DFT results

BeSO4 [I-4] by HSE06 -> cell volume V (12 atoms) 144.4 Å³